First-principles data

Task: estimate the r2SCAN+U result for NiO<sub>4</sub>Se [Cmcm].
Answer: rms vibrational amplitude of nickel along a single axis at T = 298 K 0.075 angstrom, rms vibrational amplitude of selenium along a single axis at T = 298 K 0.067 angstrom and rms vibrational amplitude of oxygen along a single axis at T = 298 K 0.088 angstrom

Q: What does r²SCAN give for C<sub>4</sub>CuK<sub>3</sub>N<sub>4</sub> [R3c]?
A: The rms vibrational amplitude of potassium along a single axis at T = 298 K is 0.188 angstrom, the rms vibrational amplitude of copper along a single axis at T = 298 K is 0.162 angstrom, the rms vibrational amplitude of carbon along a single axis at T = 298 K is 0.165 angstrom and the rms vibrational amplitude of nitrogen along a single axis at T = 298 K is 0.194 angstrom.

Q: What does r²SCAN give for LaO<sub>3</sub>Pt [Pbcm]?
A: The rms vibrational amplitude of lanthanum along a single axis at T = 298 K is 0.078 angstrom, the rms vibrational amplitude of platinum along a single axis at T = 298 K is 0.068 angstrom and the rms vibrational amplitude of oxygen along a single axis at T = 298 K is 0.091 angstrom.

Q: What does r2SCAN+rVV10 give for AgAsIn<sub>2</sub>Se<sub>2</sub> [I-4m2]?
A: The rms vibrational amplitude of silver along a single axis at T = 298 K is 0.214 angstrom, the rms vibrational amplitude of indium along a single axis at T = 298 K is 0.123 angstrom, the rms vibrational amplitude of arsenic along a single axis at T = 298 K is 0.113 angstrom and the rms vibrational amplitude of selenium along a single axis at T = 298 K is 0.141 angstrom.

Task: estimate the r2SCAN+U result for CsF<sub>6</sub>Ni<sub>2</sub> [Fd-3m].
Answer: rms vibrational amplitude of cesium along a single axis at T = 298 K 0.159 angstrom, rms vibrational amplitude of nickel along a single axis at T = 298 K 0.078 angstrom and rms vibrational amplitude of fluorine along a single axis at T = 298 K 0.123 angstrom

Q: What does r2SCAN+rVV10 give for As<sub>2</sub>Au<sub>3</sub>K<sub>3</sub> [R-3m]?
A: The rms vibrational amplitude of potassium along a single axis at T = 298 K is 0.167 angstrom, the rms vibrational amplitude of gold along a single axis at T = 298 K is 0.141 angstrom and the rms vibrational amplitude of arsenic along a single axis at T = 298 K is 0.131 angstrom.

Task: estimate the r²SCAN result for BaCuNa<sub>2</sub>O<sub>8</sub>V<sub>2</sub> [C2/c].
Answer: rms vibrational amplitude of sodium along a single axis at T = 298 K 0.126 angstrom, rms vibrational amplitude of barium along a single axis at T = 298 K 0.097 angstrom, rms vibrational amplitude of copper along a single axis at T = 298 K 0.092 angstrom, rms vibrational amplitude of vanadium along a single axis at T = 298 K 0.080 angstrom and rms vibrational amplitude of oxygen along a single axis at T = 298 K 0.110 angstrom

Task: estimate the r2SCAN+rVV10 result for BaC<sub>2</sub>F<sub>2</sub>O<sub>6</sub>Pb<sub>2</sub> [R-3m].
Answer: rms vibrational amplitude of barium along a single axis at T = 298 K 0.123 angstrom, rms vibrational amplitude of lead along a single axis at T = 298 K 0.097 angstrom, rms vibrational amplitude of carbon along a single axis at T = 298 K 0.094 angstrom, rms vibrational amplitude of oxygen along a single axis at T = 298 K 0.113 angstrom and rms vibrational amplitude of fluorine along a single axis at T = 298 K 0.150 angstrom

Q: What does r2SCAN+rVV10 give for AgBi2Se3Cl [P21/m]?
A: The rms vibrational amplitude of silver along a single axis at T = 298 K is 0.155 angstrom, the rms vibrational amplitude of bismuth along a single axis at T = 298 K is 0.121 angstrom, the rms vibrational amplitude of selenium along a single axis at T = 298 K is 0.109 angstrom and the rms vibrational amplitude of chlorine along a single axis at T = 298 K is 0.136 angstrom.

Task: estimate the r²SCAN result for ZrRhP [Pnma].
Answer: rms vibrational amplitude of zirconium along a single axis at T = 298 K 0.059 angstrom, rms vibrational amplitude of rhodium along a single axis at T = 298 K 0.064 angstrom and rms vibrational amplitude of phosphorus along a single axis at T = 298 K 0.063 angstrom

Q: What does r²SCAN give for GeS<sub>4</sub>Sc<sub>2</sub> [Pnma]?
A: The rms vibrational amplitude of scandium along a single axis at T = 298 K is 0.105 angstrom, the rms vibrational amplitude of germanium along a single axis at T = 298 K is 0.167 angstrom and the rms vibrational amplitude of sulfur along a single axis at T = 298 K is 0.107 angstrom.

Q: What does r2SCAN+rVV10 give for spinel CdHo<sub>2</sub>S<sub>4</sub>?
A: The rms vibrational amplitude of holmium along a single axis at T = 298 K is 0.099 angstrom, the rms vibrational amplitude of cadmium along a single axis at T = 298 K is 0.108 angstrom and the rms vibrational amplitude of sulfur along a single axis at T = 298 K is 0.099 angstrom.